Computed values

Formula & Symmetry & Theory & Plasma frequency [eV] & Rms Fermi velocity [×10⁵ m/s] & Resistivity times mean free path [×10⁻¹⁶ Ω m²] & Lowest plasma frequency [eV] & Highest plasma frequency [eV] & Resistivity times mean free path along best axis [×10⁻¹⁶ Ω m²] \\
\hline
tetragonal HfPdAu & I4mm & DFT-r2SCAN & 4.59 & 6.57 & 16.0 & 4.07 & 4.83 & 14.9 \\
tetragonal Sc$_{4}$Co & I4$_{1}$/amd & DFT-r2SCAN & 2.01 & 1.82 & 23.9 & 1.93 & 2.04 & 23.3 \\
orthorhombic CrFeCoGe & Imm2 & DFT-r2SCAN & 2.55 & 2.75 & 22.2 & 2.01 & 2.81 & 18.6 \\
Zn12InAl6 & R-3m & DFT-r2SCAN & 5.70 & 7.92 & 12.9 & 5.39 & 5.85 & 12.3 \\
tetragonal Ca$_{2}$HfRh$_{4}$As$_{3}$ & P$\bar{4}$m2 & DFT-r2SCAN & 2.74 & 3.68 & 24.9 & 2.50 & 2.85 & 23.4 \\
rhombohedral Sc$_{4}$Ru$_{3}$Al & R$\bar{3}$m & DFT-r2SCAN & 3.64 & 4.17 & 16.2 & 3.57 & 3.68 & 16.1 \\
trigonal Ba$_{2}$Ni$_{4}$InSn & P$\bar{3}$m1 & DFT-r2SCAN & 3.84 & 4.30 & 15.9 & 0.97 & 4.65 & 11.0 \\
orthorhombic CaCuSi & Imm2 & DFT-r2SCAN & 3.34 & 4.92 & 23.4 & 2.42 & 4.39 & 13.3 \\
tetragonal Sr$_{4}$AlSb$_{4}$ & P4$_{2}$/nmc & r2SCAN+rVV10 & 1.72 & 2.69 & 48.9 & 1.63 & 1.76 & 46.4 \\
tetragonal Pd$_{4}$Au$_{3}$In & I4/mmm & DFT-r2SCAN & 4.44 & 8.36 & 22.4 & 4.35 & 4.62 & 21.4 \\
hexagonal Ba$_{2}$Eu$_{3}$Si$_{7}$ & P$\bar{6}$2m & DFT-r2SCAN & 1.18 & 1.66 & 71.2 & 0.56 & 1.89 & 31.1 \\
tetragonal MoPt$_{3}$ & I4/mmm & DFT-r2SCAN & 5.52 & 5.21 & 8.75 & 3.99 & 6.14 & 7.20 \\